First-principles data

crystal  symmetry  method  unit-cell volume (Z = 1) [Å³]
2H-stannic sulfide  P-3m1  MACE-MPA-0+D3(BJ) (machine-learned potential)  66.59